Calculated properties

double perovskite Sr2NdSbO6, at a temperature of 600 K by r2SCAN -> median free path (heat carriers) 9.7 nm, median speed (heat carriers) 2.9 km/s, median lifetime (heat carriers) 3.2 ps